DFT results

Compound & Symmetry & Functional & Remark & Magnetic moment [μB per atom] & measured \\
\hline
AgCuCdSiTe4 & I-4 & HSE06 & - & 0.00 & - \\
RuO3 & P21 & r²SCAN+rVV10 & - & 0.00 & - \\
RbGeIO$_{6}$ & P312 & r²SCAN+rVV10 & - & 0.00 & - \\
V$_{8}$Co & C2/m & r2SCAN & the magnetic order is undecided & 0.13 & - \\
CaMnIrSi2 & I-4m2 & r2SCAN & - & 0.54 & - \\
BaCdPF & R-3m & r2SCAN & - & 0.00 & - \\
MnFe4W3O16 & C2 & r²SCAN+U & - & 0.00 & - \\
PbTi$_{2}$O$_{6}$ & P-31m & r2SCAN & - & 0.00 & - \\
MgTi$_{2}$Mo & P4/mmm & r2SCAN & - & 0.00 & - \\
Mn$_{4}$CoSb$_{2}$ & I4/mcm & r2SCAN & - & 2.30 & - \\
TiCoSn & F-43m & r2SCAN & - & 0.19 & saturation moment per atom 0.119 μB (C1_b half-Heusler) \\
Mn$_{3}$Ni$_{12}$Si & P4/mmm & r2SCAN & - & 1.08 & - \\